Calculated properties

Compound	Symmetry	Functional	Remark	Result
Lu2Cu3GaO6	P6_3/mcm	r²SCAN+U	-	density 7.35 g/cm^3
BaCu4O5	I4/mmm	DFT (r2SCAN)	-	density 5.46 g/cm^3; energy above the convex hull of competing phases 235 meV/atom; cohesive energy 4.16 eV per atom; density of states at the Fermi level 0.29 per eV per atom
a-Si0.6Al0.4O1.06N0.5	-	r²SCAN+rVV10	a learned potential made the glass	density 2.83 g/cm^3
InGaAl2N3P	Ima2	DFT (r2SCAN)	-	density 4.622 g/cm^3; average distance from each atom to its closest neighbor 2.016 angstrom; lattice parameter a 6.899 angstrom; unit-cell parameter b 6.727 angstrom; unit cell dimension c 9.645 angstrom
CsBi(CO3)2	P2_1	rev-vdW-DF2	-	density 4.81 g/cm^3; energy above the convex hull of competing phases 29 meV/atom
AuInSe4	C2/m	DFT-PBEsol	-	density 7.577 g/cm^3; average distance from each atom to its closest neighbor 2.541 angstrom; lattice parameter a 11.91 angstrom; unit-cell parameter b 3.923 angstrom; unit cell dimension c 6.881 angstrom; angle between the a and c axes of the conventional cell 121.2 degrees
Sr9In4N	I4/m	DFT (r2SCAN)	-	density 4.12 g/cm^3
ordered Hf0.8Zr0.2N	R3m	DFT (r2SCAN)	-	density 12.40 g/cm^3; energy above the convex hull of competing phases 23 meV/atom; cohesive energy 7.42 eV per atom; density of states at the Fermi level 0.31 per eV per atom